Calculations on tetragonal RhIrMo2 [P4/mmm] ((001) in-plane biaxial strain of +2.4%) with MACE-MPA-0 (machine-learned potential) yield a lowest zone-center optical phonon frequency (negative if imaginary) of 69.11 1/cm. Calculations on orthorhombic Al2InB2N5 [Imm2] (uniaxial [001] strain of -3%) with DFT (PBEsol) yield a lowest zone-center optical phonon frequency (negative if imaginary) of 139.5 1/cm. With PET-OMAD-S (machine-learned potential), we obtain for tetragonal Mg2CaNAs [P4/mmm] a lowest zone-center optical phonon frequency (negative if imaginary) of -87.26 1/cm. Calculations on orthorhombic AlRu2Sc2 [Immm] with DFT (PBEsol) yield a lowest zone-center optical phonon frequency (negative if imaginary) of 116.7 1/cm. Calculations on Mg2In3AlO8 [R-3m] with DFT (PBEsol) yield a lowest zone-center optical phonon frequency (negative if imaginary) of 84.68 1/cm, an average high-frequency dielectric constant of 3.856, a lattice thermal conductivity at 300 K, averaged over x, y and z of 16.03 W/(m K), a lattice thermal conductivity κ⊥ (normal to c) at 300 K of 16.07 W/(m K), a c-axis component of the lattice thermal conductivity tensor at 300 K of 15.96 W/(m K) and a directionally averaged lattice thermal conductivity at 300 K without isotope scattering of 16.09 W/(m K). Calculations on cubic CaSiF6 (calcium silicofluoride) [Fm-3m] with DFT-LDA yield a lowest zone-center optical phonon frequency (negative if imaginary) of -46.05 1/cm. Calculations on rhombohedral Al3WHf2 [R-3m] (uniaxial [0001] strain of +3%) with PET-OMAD-S (machine-learned potential) yield a lowest zone-center optical phonon frequency (negative if imaginary) of 93.64 1/cm. With DFT (PBEsol), we obtain for tetragonal Au2MgCa [P4/mmm] (+1.2% shear deformation between [100] and [001]) a lowest zone-center optical phonon frequency (negative if imaginary) of 62.53 1/cm.